[r2SCAN with HSE06 band edges] Be2Si2AsP3 (C2), Li on Be's site, in the growth that favours it most: formation energy with Fermi level in mid gap = 1.16 eV
[r2SCAN+rVV10 with HSE06 band edges] ScSiTe3 (P-31m, No. 162), nitrogen substitutional on tellurium (NTe), defect formation energy minimized over growth conditions: formation energy with Fermi level in mid gap = 2.43 eV
[r2SCAN with HSE06 band edges] Sr3Ga3SbSi2O14 (P321), F on O's site, site 2d at 1/3 2/3 0.78, in the growth that favours it most: formation energy with Fermi level in mid gap = 0.24 eV
[r2SCAN+rVV10 with HSE06 band edges] B1 calcium monoselenide, europium substitutional on calcium (EuCa), defect formation energy minimized over growth conditions: formation energy with Fermi level in mid gap = 0.08 eV